Calculations on CaO (at p = 4 GPa) with GW (G₀W₀@PBE) yield a computed E_gap of 5.9 eV. In experiments on CaO (Fm-3m) at ambient pressure, the band gap is 6.9 eV (direct, optical).
Calculations on ordered Ge0.5Si0.5O2 (P-3m1, no. 164) (at p = 2 GPa) with HSE06@PBE yield a computed E_gap of 5.4 eV.
With HSE06@PBE, we obtain for ZrSiC2(11-20) surface (P3m1, no. 156) (film thickness 8.2 Å) (remark: doubtful: the cells may differ in a second way, such as a distortion that only some of them made, so their differences needn't come from the stated change) a computed E_gap of 1.1 eV.
With r²SCAN, we obtain for ordered Hf0.4Zr0.6Si (Cmcm, no. 63) a computed E_gap of 0.0 eV.
With GW (G₀W₀@LDA), we obtain for cubic perovskite CaHfO3 (Pm-3m) a computed E_gap of 5.6 eV.
Calculations on RbBrF (I4/mmm, no. 139) with HSE yield a computed E_gap of 3.5 eV.
With r²SCAN, we obtain for ordered Ta0.5Nb0.5C (P-6m2, no. 187) (shear strain of +4.5% between the [11-20] and [1-100] directions) a computed E_gap of 0.0 eV.
Calculations on Y3SbSe6 (Pm) with HSE yield a computed E_gap of 1.6 eV.